Formula, Space group, Case, Method, Remark, ΔHf [eV/atom]
monoclinic LiTl₂IrO₆, "P2₁/c, #14", -, DFT (r2SCAN), -, -1.02
tetragonal CaGaBi₂, "P4/nmm, #129", -, r2SCAN+rVV10, -, -0.39
tetragonal Zr₄PdGe, "P4/mcc, #124", -, DFT (r2SCAN), -, -0.61
tetragonal Ba₂Sr₂As₂O, "I4/mmm, #139", -, DFT (r2SCAN), -, -1.88
tetragonal NbW₄, "I4/m, #87", -, DFT (r2SCAN), -, -0.05
orthorhombic Rb₂LiSnAs₂, "Ibam, #72", -, r2SCAN+rVV10, -, -0.54
Y₀.₅Gd₁.₅O₃, "Ia3̄, #206", randomly mixed alloy, DFT (r2SCAN), -, -3.76
triclinic FePdSe₄, "P1̄, #2", -, DFT (PBEsol), -, -0.35
Heusler LiPd₂Ge, "Fm3̄m, #225", -, r2SCAN0, -, -0.70
rhombohedral V₂CrMnSi, "R3m, #160", -, DFT (r2SCAN), -, -0.31
orthorhombic AuSi₄, "Ccce, #68", -, DFT (PBEsol), -, 0.17
monoclinic Be₂ZnCdTe₄, "Pm, #6", -, optPBE-vdW, -, -0.40
Nb₀.₅Mn₀.₅Rh, "P4/mmm, #123", randomly mixed alloy, DFT (r2SCAN), -, -0.45
monoclinic SrBa₂PbTeSe₃, "Pm, #6", -, DFT (r2SCAN), -, -1.86
orthorhombic Cu₂ZnSnSe₂S₂, "Cmm2, #35", -, LAK, doubtful: it includes the strain energy of another functional's geometry, -0.58
hexagonal YPd₂Si, "P6₃/mmc, #194", -, DFT (r2SCAN), -, -0.92